Crystal  Symmetry  System  Method  Result
HgMgTe<sub>2</sub>  Pmn2<sub>1</sub>  hole carriers  HSE06 + SOC  Seebeck coefficient α for a doping density of 1e+18/cm³ at room temperature 440 μV/K; Seebeck coefficient α for a doping density of 1e+19/cm³ at room temperature 257 μV/K; Seebeck coefficient α for a doping density of 1e+20/cm³ at room temperature 122 μV/K; Seebeck coefficient α for a doping density of 1e+21/cm³ at room temperature 26 μV/K
As2Te2Se  R-3m  -  r2SCAN+rVV10 and r2SCAN  centre of the most intense infrared absorption band 63 cm^-1; intensity of the strongest infrared line 5703 km/mol; summed IR intensity ΣI_IR 6020 km/mol; maximum polar LO phonon wavenumber 209 cm^-1